DFT results

Sc2Se3 in R-3 by HSE06 + SOC → electrical conductivity per relaxation time σ/τ of the undoped material at 900 K 0.00037 ×10¹⁸ per Ω m s
Ga2In2AlN5 in #166, on the lattice of Sc2In2AlN5 by PBEsol → lowest optical-branch frequency at the BZ center (negative for an imaginary mode) -61.92 cm-1
Mg3GaSn4 in Pmmm by r2SCAN → stiffness coefficient c44 10.4 GPa, stiffness coefficient c55 6.4 GPa, stiffness coefficient c66 13.0 GPa
In0.125Ga0.875N/Al0.125Ga0.875N heterojunction on GaN(10−10) by HSE06 + SOC (remark: this method failed a lab check: barrier for holes) → hole barrier from In0.125Ga0.875N into Al0.125Ga0.875N 0.228 eV
Cu3Ta7O19 in P63/m, (10-10) surface, ending in half a plane of O over 3 O, from the bulk band edges by r2SCAN → valence band maximum below the vacuum level 5.64 eV
RbMgCrCl6 in #149 by r2SCAN + SOC → MCA constant -0.0074 MJ/m³, MCA energy -0.012 meV per magnetic atom, magnetic polarization J (spin only) 0.14 T
orthorhombic MgSiN2 in #33 by r2SCAN → magnetic moment 0.00 Bohr magnetons per atom
Ag6Si2O7 in #4 by r2SCAN shifted to the HSE06 gap → index of refraction at 589 nm for light polarized 22° from the c-axis 2.25, refractive index along the b axis at 589 nm 2.25, n (λ = 589 nm, E at 21° to a) 2.32
LiAlS2 in #194 by WC → calculated energy band gap 1.91 eV
MgPdSn2 in P21/m by r2SCAN → ε″ (interband, 0.5 eV) 54, ε″ (interband, 0.75 eV) 54, ε″ (interband, 1 eV) 55, ε″ (interband, 1.25 eV) 38, ε″ (interband, 1.5 eV) 29, ε″ (interband, 2 eV) 24
Sr2PdPtGe6 in #38 by optB86b-vdW+U+SOC → DOS within ~0.2 eV of E_F 0.329 states/eV per atom
YCo2NiB in #123 by PBEsol (remark: without LO-TO splitting) → ω_max(Γ) 629 cm-1